* WRuN (No. 10): r2SCAN+SOC conventional cell volume 69.11 Å³, number of atoms in the cell 6
* TiWO5 (No. 31): PET-OMat-S (machine-learned potential) conventional cell volume (14 atoms) 190.0 Å³
* In4GaN5 (I-4m2): DFT-r2SCAN conventional cell volume (20 atoms) 294.7 Å³, volume per atom 14.73 Å³
* Ta2NiO4Se2 (No. 6): r2SCAN+rVV10 conventional cell volume (Z = 5) 672.3 Å³
* TiWCo3Al3 (No. 115): PET-OMat-S (machine-learned potential) conventional cell volume 106.6 Å³, number of atoms in the cell 8
* AuBe5-type ZrNi5 (No. 216): DFT-r2SCAN conventional cell volume 293.5 Å³, number of atoms in the cell 24
* SrBaPCl (No. 156): DFT-PBEsol conventional cell volume (Z = 1) 140.4 Å³
* KAsSe2 (Cc): MS2 conventional cell volume (Z = 8) 1028 Å³, volume per atom 32.12 Å³
* rock salt YP (No. 225): DFT (LDA) conventional cell volume 171.5 Å³, number of atoms in the cell 8, volume per atom 21.43 Å³
* PdCo3 (No. 187): SevenNet-l3i5 (machine-learned potential) conventional cell volume 48.96 Å³, number of formula units Z 1, volume per atom 12.24 Å³
* bcc K: MACE-MPA-0 (machine-learned potential) conventional cell volume 149.6 Å³, number of atoms in the cell 2
* AlSbI6 (No. 12): r2SCAN+D4 conventional cell volume (32 atoms) 1401 Å³, volume per atom 43.78 Å³
* PbSi2CGe2 (P3m1): PET-MAD-S 1.6 (machine-learned potential) conventional cell volume (6 atoms) 111.9 Å³, volume per atom 18.65 Å³
* Zn11Fe4PtI32 (No. 1): r2SCAN+rVV10 conventional cell volume (Z = 1) 1796 Å³
* Zn2SnSe4 (No. 82): r2SCAN+rVV10 conventional cell volume (14 atoms) 351.0 Å³
* BiCoO3 (No. 62): r2SCAN+U conventional cell volume 235.8 Å³, number of atoms in the cell 20